Calculated properties

Formula  Symmetry  Case  Method  Result
HfIr4Zn2Ga  P4/mmm  -  DFT-r2SCAN  reflectance at a wavelength of 450 nm 51 %; reflectance at a wavelength of 550 nm 46 %; reflectance at a wavelength of 633 nm 44 %; reflectance at a wavelength of 650 nm 45 %
HfNb2Te4Se2  P3m1  -  r²SCAN+rVV10  density of states at the Fermi level with spin-orbit coupling 0.27 per eV per atom
CuPt-ordered In0.5Ga0.5As  -  calculated at 600 K  r²SCAN+rVV10  cubic force at classical thermal amplitudes (% of harmonic) 24; Γ_4ph as a percentage of Γ_total for heat-carrying phonons 22; coherence contribution to lattice thermal conductivity in percent 1
C12H8O4  P-1  -  r²SCAN+rVV10  slope of Eg versus pressure -139 meV/GPa; computed band gap volume deformation potential 2.07 eV; computed volume deformation potential of the minimum direct band gap 1.08 eV; bulk modulus 14.9 GPa